Computed values

1. Dy₆CrSi₂S₁₄ in P1: HSE06 (remark: 4f levels left out) theoretical band gap 1.72 eV
2. BH₃Se in Pmc2₁: HSE06 theoretical band gap 5.45 eV
3. HfTiIr₂ in P4/mmm, 1 + 1 superlattice: PBEsol theoretical band gap 0.00 eV
4. OsO4 in I-42m, at 4 GPa: rev-vdW-DF2 theoretical band gap 2.72 eV